Simulation summary

[HSE] LiTiO2 (space group P-1): calculated bandgap energy = 1.36 eV
[r²SCAN] MnCo3 (space group Pm-3m, #221): calculated bandgap energy = 0.00 eV